With r²SCAN+rVV10, we obtain for YbZn2Sb2 (P-3m1) an ω_p of 1.85 eV, a root mean square (RMS) electron velocity on the Fermi surface of 3.93 ×10⁵ m/s, a ρ·λ of 66.2 ×10⁻¹⁶ Ω m², a smallest intraband plasma frequency of 1.20 eV, a maximum Drude plasma frequency of 2.10 eV and a ρ_0λ along the best axis of 55.9 ×10⁻¹⁶ Ω m².
With r²SCAN, we obtain for cubic RhIrCuGa (F-43m) an ω_p of 6.13 eV, a root mean square (RMS) electron velocity on the Fermi surface of 4.78 ×10⁵ m/s and a ρ·λ of 7.12 ×10⁻¹⁶ Ω m².
Calculations on hexagonal Ca5MnPb3 (P63/mcm) with r²SCAN yield an ω_p of 1.95 eV, a root mean square (RMS) electron velocity on the Fermi surface of 3.61 ×10⁵ m/s, a ρ·λ of 52.5 ×10⁻¹⁶ Ω m², a smallest intraband plasma frequency of 1.67 eV, a maximum Drude plasma frequency of 2.41 eV and a ρ_0λ along the best axis of 35.6 ×10⁻¹⁶ Ω m².
Calculations on cubic DyS (Fm-3m) with r²SCAN yield an ω_p of 7.16 eV, a root mean square (RMS) electron velocity on the Fermi surface of 9.80 ×10⁵ m/s and a ρ·λ of 9.87 ×10⁻¹⁶ Ω m².
Calculations on cubic V6MoAl (Pm-3) with r²SCAN yield an ω_p of 2.78 eV, a root mean square (RMS) electron velocity on the Fermi surface of 2.05 ×10⁵ m/s and a ρ·λ of 14.0 ×10⁻¹⁶ Ω m².
With r²SCAN, we obtain for orthorhombic LaFeSi2 (Pnma) an ω_p of 2.27 eV, a root mean square (RMS) electron velocity on the Fermi surface of 2.80 ×10⁵ m/s, a ρ·λ of 28.6 ×10⁻¹⁶ Ω m², a smallest intraband plasma frequency of 1.57 eV, a maximum Drude plasma frequency of 2.91 eV and a ρ_0λ along the best axis of 18.8 ×10⁻¹⁶ Ω m².
With r²SCAN, we obtain for hexagonal GaZr4N3 (P63/mmc) an ω_p of 2.95 eV, a root mean square (RMS) electron velocity on the Fermi surface of 4.35 ×10⁵ m/s, a ρ·λ of 26.0 ×10⁻¹⁶ Ω m², a smallest intraband plasma frequency of 2.93 eV, a maximum Drude plasma frequency of 3.00 eV and a ρ_0λ along the best axis of 24.7 ×10⁻¹⁶ Ω m².
With r²SCAN, we obtain for hexagonal Ca2Au2AsP (P-6m2) an ω_p of 1.32 eV, a root mean square (RMS) electron velocity on the Fermi surface of 6.91 ×10⁵ m/s, a ρ·λ of 209 ×10⁻¹⁶ Ω m², a smallest intraband plasma frequency of 0.41 eV, a maximum Drude plasma frequency of 1.59 eV and a ρ_0λ along the best axis of 148 ×10⁻¹⁶ Ω m².
With r²SCAN, we obtain for monoclinic Pd5Sb2Te2 (C2/m) an ω_p of 3.48 eV, a root mean square (RMS) electron velocity on the Fermi surface of 4.92 ×10⁵ m/s, a ρ·λ of 21.8 ×10⁻¹⁶ Ω m², a smallest intraband plasma frequency of 2.93 eV, a maximum Drude plasma frequency of 3.96 eV and a ρ_0λ along the best axis of 16.2 ×10⁻¹⁶ Ω m².
With r²SCAN, we obtain for Mn2FeCuN (P4/mmm) an ω_p of 3.28 eV, a root mean square (RMS) electron velocity on the Fermi surface of 3.25 ×10⁵ m/s, a ρ·λ of 17.9 ×10⁻¹⁶ Ω m², a smallest intraband plasma frequency of 3.23 eV, a maximum Drude plasma frequency of 3.38 eV and a ρ_0λ along the best axis of 15.2 ×10⁻¹⁶ Ω m².
Calculations on orthorhombic Sc3CoNi2 (Cmmm) with r²SCAN yield an ω_p of 5.22 eV, a root mean square (RMS) electron velocity on the Fermi surface of 5.78 ×10⁵ m/s, a ρ·λ of 10.8 ×10⁻¹⁶ Ω m², a smallest intraband plasma frequency of 5.04 eV, a maximum Drude plasma frequency of 5.37 eV and a ρ_0λ along the best axis of 10.1 ×10⁻¹⁶ Ω m².
Calculations on trigonal La3SbSe2 (P-3m1) with r²SCAN+rVV10 yield an ω_p of 3.45 eV, a root mean square (RMS) electron velocity on the Fermi surface of 5.47 ×10⁵ m/s, a ρ·λ of 23.8 ×10⁻¹⁶ Ω m², a smallest intraband plasma frequency of 3.31 eV, a maximum Drude plasma frequency of 3.52 eV and a ρ_0λ along the best axis of 22.3 ×10⁻¹⁶ Ω m².
Calculations on Y5Pd6 (Cmmm) with r²SCAN yield an ω_p of 3.61 eV, a root mean square (RMS) electron velocity on the Fermi surface of 4.12 ×10⁵ m/s, a ρ·λ of 17.7 ×10⁻¹⁶ Ω m², a smallest intraband plasma frequency of 3.10 eV, a maximum Drude plasma frequency of 4.33 eV and a ρ_0λ along the best axis of 12.7 ×10⁻¹⁶ Ω m².
Calculations on monoclinic Ni8GaAs2 (C2/m) with r²SCAN yield an ω_p of 3.56 eV, a root mean square (RMS) electron velocity on the Fermi surface of 2.88 ×10⁵ m/s, a ρ·λ of 12.1 ×10⁻¹⁶ Ω m², a smallest intraband plasma frequency of 3.07 eV, a maximum Drude plasma frequency of 3.96 eV and a ρ_0λ along the best axis of 10.6 ×10⁻¹⁶ Ω m².
With r²SCAN, we obtain for YAg4Zn (C2/m) an ω_p of 3.85 eV, a root mean square (RMS) electron velocity on the Fermi surface of 5.47 ×10⁵ m/s, a ρ·λ of 19.5 ×10⁻¹⁶ Ω m², a smallest intraband plasma frequency of 3.30 eV, a maximum Drude plasma frequency of 4.29 eV and a ρ_0λ along the best axis of 16.5 ×10⁻¹⁶ Ω m².
Calculations on tetragonal LaCu2GaSn (P4/nmm) with r²SCAN yield an ω_p of 4.89 eV, a root mean square (RMS) electron velocity on the Fermi surface of 6.74 ×10⁵ m/s, a ρ·λ of 14.7 ×10⁻¹⁶ Ω m², a smallest intraband plasma frequency of 4.22 eV, a maximum Drude plasma frequency of 5.19 eV and a ρ_0λ along the best axis of 12.8 ×10⁻¹⁶ Ω m².
With r²SCAN+rVV10, we obtain for Y4Bi2AsS (P2/m) an ω_p of 3.42 eV, a root mean square (RMS) electron velocity on the Fermi surface of 6.68 ×10⁵ m/s, a ρ·λ of 28.3 ×10⁻¹⁶ Ω m², a smallest intraband plasma frequency of 3.18 eV, a maximum Drude plasma frequency of 3.57 eV and a ρ_0λ along the best axis of 26.4 ×10⁻¹⁶ Ω m².
With r²SCAN, we obtain for orthorhombic Ca3Ni2P3 (Cmcm) an ω_p of 3.57 eV, a root mean square (RMS) electron velocity on the Fermi surface of 4.43 ×10⁵ m/s, a ρ·λ of 17.8 ×10⁻¹⁶ Ω m², a smallest intraband plasma frequency of 2.19 eV, a maximum Drude plasma frequency of 4.92 eV and a ρ_0λ along the best axis of 9.76 ×10⁻¹⁶ Ω m².
Calculations on tetragonal Ba3LaTi4O12 (P4/mmm) with r²SCAN+U yield an ω_p of 2.19 eV, a root mean square (RMS) electron velocity on the Fermi surface of 4.02 ×10⁵ m/s, a ρ·λ of 41.3 ×10⁻¹⁶ Ω m², a smallest intraband plasma frequency of 2.17 eV, a maximum Drude plasma frequency of 2.21 eV and a ρ_0λ along the best axis of 40.9 ×10⁻¹⁶ Ω m².
With r²SCAN+U+rVV10, we obtain for triclinic KAg2MoBr8 (P-1) an ω_p of 1.12 eV, a root mean square (RMS) electron velocity on the Fermi surface of 1.77 ×10⁵ m/s, a ρ·λ of 74.4 ×10⁻¹⁶ Ω m², a smallest intraband plasma frequency of 0.77 eV, a maximum Drude plasma frequency of 1.57 eV and a ρ_0λ along the best axis of 40.6 ×10⁻¹⁶ Ω m².
With r²SCAN, we obtain for tetragonal RuIr2 (I4/mmm) an ω_p of 9.12 eV, a root mean square (RMS) electron velocity on the Fermi surface of 7.46 ×10⁵ m/s, a ρ·λ of 4.67 ×10⁻¹⁶ Ω m², a smallest intraband plasma frequency of 8.01 eV, a maximum Drude plasma frequency of 9.62 eV and a ρ_0λ along the best axis of 4.14 ×10⁻¹⁶ Ω m².
With r²SCAN+rVV10, we obtain for RbBeCrTe3 (Cmcm) an ω_p of 1.19 eV, a root mean square (RMS) electron velocity on the Fermi surface of 3.31 ×10⁵ m/s, a ρ·λ of 124 ×10⁻¹⁶ Ω m², a smallest intraband plasma frequency of 0.16 eV, a maximum Drude plasma frequency of 1.56 eV and a ρ_0λ along the best axis of 70.3 ×10⁻¹⁶ Ω m².
Calculations on cubic Ag4Te3 (Fd-3m) with r²SCAN+rVV10 yield an ω_p of 1.93 eV, a root mean square (RMS) electron velocity on the Fermi surface of 4.69 ×10⁵ m/s and a ρ·λ of 67.9 ×10⁻¹⁶ Ω m².
Calculations on orthorhombic Ga3Al5 (Fmmm) with r²SCAN yield an ω_p of 11.82 eV, a root mean square (RMS) electron velocity on the Fermi surface of 15.4 ×10⁵ m/s, a ρ·λ of 5.63 ×10⁻¹⁶ Ω m², a smallest intraband plasma frequency of 11.65 eV, a maximum Drude plasma frequency of 11.93 eV and a ρ_0λ along the best axis of 5.55 ×10⁻¹⁶ Ω m².